crystal	space group	functional	unit cell volume [Å³]	number of atoms in the cell
LaHf₄Mo₂	P4/nmm	r2SCAN meta-GGA	1536	70